We ran r2SCAN+rVV10 on BaAgTaSe4 (P21/m) and found that its minimum tantalum–selenium bond distance d_min is 2.38 Å, its minimum silver–selenium bond distance d_min is 2.61 Å and its minimum barium–selenium bond distance d_min is 3.26 Å.
When a Si-on-Sn antisite in SrSnSi3O9 (P-6c2) (at the defect's most favorable μ limit) is calculated with r2SCAN with HSE06 band edges, the energy of formation for net charge 0 with the electron chemical potential at the VBM is 1.02 eV.